Within r2SCAN, rhombohedral RhIrPdPt (R3m) is found to have an interband part of Im ε(ω) at a photon energy of 0.5 eV of 192, an interband part of Im ε(ω) at a photon energy of 0.75 eV of 142, an interband part of Im ε(ω) at a photon energy of 1 eV of 79, an interband part of Im ε(ω) at a photon energy of 1.25 eV of 47, an interband part of Im ε(ω) at a photon energy of 1.5 eV of 38 and an interband part of Im ε(ω) at a photon energy of 2 eV of 27.
cubic ZrRuPdIn (F-43m) was studied in r2SCAN, where its interband part of Im ε(ω) at a photon energy of 3 eV equals 13 and its interband part of Im ε(ω) at a photon energy of 5 eV equals 9.6.